Calculated properties

La2Ni2In (space group P4/mbm) was studied in r²SCAN, where its quadrupole coupling size (Ni) equals 23.8 MHz, its highest NQR line (Ni) equals 11.9 MHz, its field gradient Vzz (In) equals 5.76 ×10²¹ V/m², its field gradient's asymmetry (In) equals 0.00, its quadrupole coupling size (In) equals 108 MHz and its highest NQR line (In) equals 17.9 MHz.